First-principles data

SnCu$_2$ (space group I4/mmm, No. 139)
functional: PBE
density of states within about 0.2 eV of the Fermi level: 0.272 states/eV per atom
mean Fermi velocity: 10.96 10⁵ m/s

vanadium digermanide (space group P6$_2$22, No. 180)
functional: r2SCAN
density of states within about 0.2 eV of the Fermi level: 0.601 states/eV per atom

AlC$_2$ (space group P6/mmm, No. 191), cell parameters taken from AlB$_2$
functional: PBEsol
density of states within about 0.2 eV of the Fermi level: 0.428 states/eV per atom
mean Fermi velocity: 8.592 10⁵ m/s
Drude plasma energy (mean over directions): 11.87 eV
Drude plasma energy (in the basal plane): 13.19 eV
Drude plasma energy (along c): 8.653 eV
resistivity times mean free path, ρλ (mean over directions): 3.825 10⁻¹⁶ Ω m²

WMoBSi (space group P3m1, No. 156), cell parameters taken from WMoCSi
functional: PBE
density of states within about 0.2 eV of the Fermi level: 0.737 states/eV per atom
mean Fermi velocity: 3.461 10⁵ m/s

ZrHfCN (space group P4/mmm)
functional: AM05
density of states within about 0.2 eV of the Fermi level: 0.232 states/eV per atom
mean Fermi velocity: 8.579 10⁵ m/s

NbCu (space group P63/mmc)
functional: r2SCAN
remark: doubtful
density of states within about 0.2 eV of the Fermi level: 0.513 states/eV per atom
mean Fermi velocity: 2.824 10⁵ m/s

SiPt (space group Pmma, No. 51)
functional: PBE
density of states within about 0.2 eV of the Fermi level: 0.366 states/eV per atom

hcp Ca (space group P63/mmc), started as hcp
functional: PBE
density of states within about 0.2 eV of the Fermi level: 1.235 states/eV per atom
mean Fermi velocity: 3.296 10⁵ m/s
Drude plasma energy (mean over directions): 3.216 eV
Drude plasma energy (in the basal plane): 2.893 eV
Drude plasma energy (along c): 3.781 eV
resistivity times mean free path, ρλ (mean over directions): 21.77 10⁻¹⁶ Ω m²